Task: estimate the r2SCAN+U result for BaAgCu2F8 (I-4).
Answer: distance to the convex hull 125 meV/atom, density of states at the Fermi energy 0.35 per eV per atom, bare Sommerfeld coefficient 10.0 mJ/(mol K²) and calculated density 5.42 g/cm3

Q: What does DFT-r2SCAN give for La2Sn (I4/mmm)?
A: The distance to the convex hull is 47 meV/atom, the atomization energy per atom is 4.40 eV/atom, the density of states at the Fermi energy is 0.45 per eV per atom, the bare Sommerfeld coefficient is 3.21 mJ/(mol K²), the calculated density is 6.86 g/cm3 and the DFT+SOC formation energy is -0.693 eV/atom.